DFT results

When Ca2Au3Al (Cm) is calculated with r²SCAN, the elastic stiffness C46 is 6.0 GPa.

When MnP-type rhodium monoarsenide is calculated with r²SCAN, the elastic stiffness C11 is 266 GPa, the elastic stiffness C12 is 141 GPa, the elastic stiffness C13 is 128 GPa, the elastic stiffness C22 is 247 GPa, the elastic stiffness C23 is 132 GPa and the elastic stiffness C33 is 236 GPa.

We ran r2SCAN+rVV10 on C8H12Li2N2O13 (P2_1/m) and found that its elastic stiffness C11 is 30.5 GPa, its elastic stiffness C12 is 18.1 GPa, its elastic stiffness C13 is 25.2 GPa, its elastic stiffness C22 is 88.5 GPa, its elastic stiffness C23 is 42.6 GPa and its elastic stiffness C33 is 65.1 GPa.

We ran r2SCAN+rVV10 on As2TeSe2 (C2/m) and found that its elastic stiffness C11 is 30.9 GPa, its elastic stiffness C12 is 11.8 GPa, its elastic stiffness C13 is 14.0 GPa, its elastic stiffness C22 is 104 GPa, its elastic stiffness C23 is 22.6 GPa and its elastic stiffness C33 is 41.3 GPa.

When ZrGeTe3 (Pnma) is calculated with r2SCAN+rVV10, the elastic stiffness C11 is 33.6 GPa, the elastic stiffness C12 is 16.2 GPa, the elastic stiffness C13 is 14.3 GPa, the elastic stiffness C22 is 69.3 GPa, the elastic stiffness C23 is 10.4 GPa and the elastic stiffness C33 is 26.4 GPa.

When Sc2Ga3Si2 (C2/m) is calculated with r²SCAN, the elastic stiffness C46 is 0.7 GPa.

When C10H8BrNO2 (P-1) is calculated with r2SCAN+rVV10, the elastic stiffness C11 is 14.1 GPa, the elastic stiffness C12 is 12.8 GPa, the elastic stiffness C13 is 12.7 GPa, the elastic stiffness C22 is 34.5 GPa, the elastic stiffness C23 is 8.1 GPa and the elastic stiffness C33 is 16.2 GPa.

We ran r²SCAN on Ni2CuB2 (P4/mbm) and found that its elastic stiffness C11 is 369 GPa, its elastic stiffness C12 is 195 GPa, its elastic stiffness C13 is 228 GPa, its elastic stiffness C33 is 289 GPa, its elastic stiffness C44 is 152 GPa and its elastic stiffness C66 is 106 GPa.

When Ca2PtInO6 (P2_1/c) is calculated with r²SCAN, the elastic stiffness C11 is 224 GPa, the elastic stiffness C12 is 136 GPa, the elastic stiffness C13 is 105 GPa, the elastic stiffness C22 is 262 GPa, the elastic stiffness C23 is 114 GPa and the elastic stiffness C33 is 250 GPa.

When Sr3Mo2N6 (Imm2) is calculated with r²SCAN, the elastic stiffness C44 is 57.5 GPa, the elastic stiffness C55 is 68.8 GPa and the elastic stiffness C66 is 25.2 GPa.

When Sr2Co(SeO3)3 (P-1) is calculated with r2SCAN+U, the elastic stiffness C45 is -5.7 GPa, the elastic stiffness C46 is -0.7 GPa and the elastic stiffness C56 is -3.0 GPa.

When Mg16Al13 (Cm) is calculated with r²SCAN, the elastic stiffness C46 is -1.5 GPa.

We ran r²SCAN on TbMn2 (Cmcm) and found that its elastic stiffness C44 is 35.0 GPa, its elastic stiffness C55 is 41.3 GPa and its elastic stiffness C66 is 37.2 GPa.

We ran r²SCAN on Pd5Ag5Au2 (C2/m) and found that its elastic stiffness C11 is 175 GPa, its elastic stiffness C12 is 127 GPa, its elastic stiffness C13 is 129 GPa, its elastic stiffness C22 is 179 GPa, its elastic stiffness C23 is 122 GPa and its elastic stiffness C33 is 177 GPa.

When Mg8RuZn2 (C2/m) is calculated with r²SCAN, the elastic stiffness C11 is 80.4 GPa, the elastic stiffness C12 is 15.6 GPa, the elastic stiffness C13 is 29.0 GPa, the elastic stiffness C22 is 96.1 GPa, the elastic stiffness C23 is 34.7 GPa and the elastic stiffness C33 is 102 GPa.

We ran r2SCAN+rVV10 on Sr2CaTe3 (Immm) and found that its elastic stiffness C11 is 69.0 GPa, its elastic stiffness C12 is 11.6 GPa, its elastic stiffness C13 is 33.9 GPa, its elastic stiffness C22 is 90.4 GPa, its elastic stiffness C23 is 11.6 GPa and its elastic stiffness C33 is 69.3 GPa.

When BaCu8P4 (I4/m) is calculated with r²SCAN, the elastic stiffness C11 is 174 GPa, the elastic stiffness C12 is 87.3 GPa, the elastic stiffness C13 is 60.3 GPa, the elastic stiffness C33 is 161 GPa, the elastic stiffness C44 is 39.0 GPa and the elastic stiffness C66 is 32.7 GPa.

When Ba2InBiO (P2_1/m) is calculated with r2SCAN+rVV10, the elastic stiffness C11 is 57.0 GPa, the elastic stiffness C12 is 16.9 GPa, the elastic stiffness C13 is 19.3 GPa, the elastic stiffness C22 is 72.0 GPa, the elastic stiffness C23 is 33.4 GPa and the elastic stiffness C33 is 48.5 GPa.

We ran r²SCAN on MgSnP14 (Pnma) and found that its elastic stiffness C44 is 16.6 GPa, its elastic stiffness C55 is 11.1 GPa and its elastic stiffness C66 is 4.8 GPa.

When C12H16CaN12O16Rb2 (C2/m) is calculated with r2SCAN+rVV10, the elastic stiffness C46 is 3.2 GPa.

When CaY2ScS4 (P2/m) is calculated with r²SCAN, the elastic stiffness C46 is 25.2 GPa.

When Ti2ZnN (R-3m) is calculated with r²SCAN, the elastic stiffness C11 is 305 GPa, the elastic stiffness C12 is 48.8 GPa, the elastic stiffness C13 is 100 GPa, the elastic stiffness C33 is 251 GPa, the elastic stiffness C44 is 82.4 GPa and the elastic stiffness C14 is 47.5 GPa.

When Sr3P4 (Fdd2) is calculated with r2SCAN+rVV10, the elastic stiffness C11 is 86.5 GPa, the elastic stiffness C12 is 29.3 GPa, the elastic stiffness C13 is 24.1 GPa, the elastic stiffness C22 is 82.4 GPa, the elastic stiffness C23 is 31.3 GPa and the elastic stiffness C33 is 94.3 GPa.

We ran r²SCAN on Ca4LaS5 (I4/mmm) and found that its elastic stiffness C11 is 121 GPa, its elastic stiffness C12 is 54.9 GPa, its elastic stiffness C13 is 24.0 GPa, its elastic stiffness C33 is 145 GPa, its elastic stiffness C44 is 33.8 GPa and its elastic stiffness C66 is 64.6 GPa.